First-principles data

Sc1 Ti1 W2 (space group Fm$\bar{3}$m) by r2SCAN -> net moment m per formula unit 0.00 μB
Be1 O1 (space group R3m) by r2SCAN -> net moment m per formula unit 0.00 μB
O6 Ru2 S1 (space group P2$_{1}$/c) by r2SCAN+U -> net moment m per formula unit 0.00 μB
LaCo4Ga (space group P-6m2) by r2SCAN -> net moment m per formula unit 5.57 μB
Cu1 Ge4 P3 (space group P222$_{1}$) by r2SCAN -> net moment m per formula unit 0.00 μB
Mn2VSi (space group F-43m) by HSE03 (remark: doubtful; another spin order may be lower) -> net moment m per formula unit 0.98 μB
Be5 Zr1 (space group P6/mmm) by r2SCAN -> net moment m per formula unit 0.00 μB
Al1 O6 Sc1 Y2 (space group P2$_{1}$/c) by PBE -> net moment m per formula unit 0.00 μB